Computed values

| Crystal | Symmetry | Theory | Result |
|---|---|---|---|
| Fe13Pb2 | #2 | r2SCAN | principal plasma energy ratio ħω_p,mid/ħω_p,max 0.94; solar absorptance α_s (flat surface) 37 %; visible light transmittance of a film 200 nm thick 0.00 %; localized surface plasmon resonance quality factor −ε_1/ε_2 at 555 nm 0.13; R at 555 nm 53 %; ΔR between polarizations at 555 nm 2 points |
| PrNi2As2 | P4/nmm | r2SCAN | principal plasma energy ratio ħω_p,mid/ħω_p,max 1; solar absorptance α_s (flat surface) 45 %; visible light transmittance of a film 10 nm thick 26 %; localized surface plasmon resonance quality factor −ε_1/ε_2 at 633 nm 0.00; R at 633 nm 48 %; ΔR between polarizations at 633 nm 10 points |
| Sn3S4 | Pm-3m | r2SCAN+rVV10 | principal plasma energy ratio ħω_p,mid/ħω_p,max 1; solar absorptance α_s (flat surface) 51 %; visible light transmittance of a film 10 nm thick 57 %; localized surface plasmon resonance quality factor −ε_1/ε_2 at 633 nm 0.00; R at 633 nm 13 %; ΔR between polarizations at 633 nm 0 points |
| Ti2TaSn | #63 | r2SCAN | principal plasma energy ratio ħω_p,mid/ħω_p,max 0.86; solar absorptance α_s (flat surface) 45 %; visible light transmittance of a film 10 nm thick 24 %; localized surface plasmon resonance quality factor −ε_1/ε_2 at 633 nm 0.00; R at 633 nm 52 %; ΔR between polarizations at 633 nm 3 points |
| Ni3Bi2Se2 | C2/m | r2SCAN+rVV10 | principal plasma energy ratio ħω_p,mid/ħω_p,max 0.92; solar absorptance α_s (flat surface) 44 %; visible light transmittance of a film 10 nm thick 25 %; localized surface plasmon resonance quality factor −ε_1/ε_2 at 633 nm 0.00; R at 633 nm 53 %; ΔR between polarizations at 633 nm 7 points |
| delta′-Ti2N | - | r2SCAN | principal plasma energy ratio ħω_p,mid/ħω_p,max 1; solar absorptance α_s (flat surface) 43 %; visible light transmittance of a film 10 nm thick 23 %; localized surface plasmon resonance quality factor −ε_1/ε_2 at 633 nm 0.01; R at 633 nm 54 %; ΔR between polarizations at 633 nm 5 points |
| Ba5C24F8 | #147 | r2SCAN | principal plasma energy ratio ħω_p,mid/ħω_p,max 1; solar absorptance α_s (flat surface) 73 %; localized surface plasmon resonance quality factor −ε_1/ε_2 at 555 nm 0.00; R at 555 nm 10 %; ΔR between polarizations at 555 nm 4 points |